WYN3 (P21/m)
functional: r2SCAN + spin-orbit coupling
900 K conductivity-to-relaxation-time ratio (undoped): 0.00017 ×10¹⁸ per Ω m s